Calculated properties

Task: estimate the GGA-PBE result for Fe4MnNb (space group P63mc).
Answer: DOS near EF (about ±0.4 eV) 1.043 states/eV per atom, spin polarization ratio near the Fermi energy -2.30 % and maximum atom-resolved spin moment 3.447 Bohr magnetons

Task: estimate the GGA-PBE result for SrAg2Ga (space group R-3m) (remark: doubtful).
Answer: DOS near EF (about ±0.4 eV) 0.467 states/eV per atom

Task: estimate the vdW-DF-C09 result for Sn6CuAu5 (space group P-3m1).
Answer: DOS near EF (about ±0.4 eV) 0.326 states/eV per atom

Q: What does GGA-PBEsol give for Pb3MgSe4 (space group Pm-3m)?
A: The DOS near EF (about ±0.4 eV) is 0.042 states/eV per atom, the G_Hill is 31.11 GPa, the Hill-averaged Young's modulus is 78.62 GPa, the maximum zone-centre phonon frequency ω_max of the modelled cell is 110.9 cm⁻¹, the Voigt-Reuss-Hill Poisson ratio ν_VRH is 0.263 and the polycrystalline longitudinal elastic wave velocity vl is 3.609 km s⁻¹.